We ran DFT (PBEsol) on Zr2Co2Li [No. 71] and found that its unit-cell volume is 151.3 Å³ and its number of formula units Z is 2.
We ran DFT (PBEsol) on Fe4Ni [No. 87] and found that its unit-cell volume (10 atoms) is 110.9 Å³.
When MgTiO3 [No. 12] is calculated with DFT (PBEsol), the unit-cell volume is 208.2 Å³ and the number of atoms in the cell is 20.
We ran r2SCAN meta-GGA on SiGe3C [No. 44] and found that its unit-cell volume is 349.2 Å³ and its number of formula units Z is 4.
When Pt [Fm-3m] is calculated with DFT (PBEsol), the unit-cell volume is 59.98 Å³ and the number of atoms in the cell is 4.
When CrCl2 [No. 58] is calculated with r²SCAN+U, the unit-cell volume is 140.8 Å³ and the number of atoms in the cell is 6.
When ScNiAs [No. 216] is calculated with r²SCANh, the unit-cell volume (12 atoms) is 193.2 Å³.
We ran r²SCAN+SOC on Cu5Sn [No. 10] and found that its unit-cell volume (Z = 1) is 78.85 Å³.
When TiOF2 [Cmcm] is calculated with r²SCAN+rVV10, the unit-cell volume is 184.0 Å³ and the number of atoms in the cell is 16.
We ran optB86b-vdW on Ca2Pt3Au3Al4 [No. 65] and found that its unit-cell volume (Z = 2) is 444.9 Å³.
We ran MACE-MPA-0 (machine-learned potential) on orthorhombic-II HfO2 and found that its unit-cell volume (12 atoms) is 121.3 Å³.
When Y2SeO6 [I-42m] is calculated with HSE06 hybrid DFT, the unit-cell volume is 241.7 Å³ and the number of formula units Z is 2.
When ω-Ti is calculated with PET-OMat-S (machine-learned potential), the unit-cell volume (3 atoms) is 51.43 Å³ and the volume per atom is 17.14 Å³.
When SnHg3S4 [No. 215] is calculated with HSE06 hybrid DFT, the unit-cell volume is 222.5 Å³, the number of formula units Z is 1 and the volume per atom is 27.81 Å³.
We ran rVV10 on Pt3S4Se2 [C2/m] and found that its unit-cell volume (18 atoms) is 362.9 Å³ and its volume per atom is 20.16 Å³.
When In6AlPAs6 [No. 8] is calculated with SevenNet-0+D3(BJ) (machine-learned potential), the unit-cell volume (28 atoms) is 756.4 Å³.
When InGaAsSb [No. 99] is calculated with HSE06 hybrid DFT, the unit-cell volume is 104.0 Å³ and the number of formula units Z is 1.
We ran r2SCAN meta-GGA on K3Ca12Bi4Se3Br9 [No. 155] and found that its unit-cell volume (hexagonal axes, Z = 3) is 2946 Å³.
We ran r2SCAN meta-GGA on AlMo6S8 [No. 1] and found that its unit-cell volume is 274.3 Å³ and its number of formula units Z is 1.
We ran SevenNet-l3i5 (machine-learned potential) on InGa2AlO6 [No. 8] and found that its unit-cell volume is 231.4 Å³ and its number of atoms in the cell is 20.
We ran SCAN on anatase-type ZrO2 and found that its unit-cell volume (12 atoms) is 171.9 Å³.
When BaCuBSe3 [No. 12] is calculated with DFT (PBEsol), the unit-cell volume (Z = 4) is 561.9 Å³.
When Zr2CdC [P63/mmc] is calculated with r2SCAN meta-GGA, the unit-cell volume is 146.9 Å³, the number of atoms in the cell is 8 and the volume per atom is 18.37 Å³.
When Rb3Au3Sb2 [No. 166] is calculated with PBEsol+D3(BJ), the unit-cell volume (hexagonal axes) is 691.5 Å³ and the number of formula units Z is 3.